First-principles data

TlScCr2O8 [P-3m1] by r2SCAN+U -> net magnetic moment 0.00 μB/formula unit
Ge3SiO8 [C2/m] by r2SCAN -> net magnetic moment 0.00 μB/formula unit
Sr$_{2}$CeO$_{4}$ [Pbam] by r2SCAN -> net magnetic moment 0.00 μB/formula unit
V$_{2}$Zr$_{2}$Se$_{7}$Te [Pm] by vdW-DF2 (remark: another spin order may be lower) -> net magnetic moment 2.30 μB/formula unit
Y$_{2}$Fe$_{17}$C [C2/m] by PBE (remark: another spin order may be lower) -> net magnetic moment 37.34 μB/formula unit
Ti$_{5}$TaC$_{4}$ [P3m1] by RPBE (remark: another spin order may be lower) -> net magnetic moment 0.71 μB/formula unit
AgAlTeS [Cc] by HSEsol -> net magnetic moment 0.00 μB/formula unit
BiInO3 [Pnma] by HSE06 -> net magnetic moment 0.00 μB/formula unit
V$_{3}$In [Pm-3n] by PBEsol+SOC (remark: other calculations of this phase find no net moment) -> net magnetic moment 0.71 μB/formula unit
MgIn$_{2}$Se$_{4}$ [Imma] by r2SCAN+rVV10 -> net magnetic moment 0.00 μB/formula unit
Nb$_{5}$Ge$_{3}$ [I4/mcm] by PBEsol -> net magnetic moment 0.00 μB/formula unit
La2Ge2VN5 [Cmc21] by r2SCAN -> net magnetic moment 0.00 μB/formula unit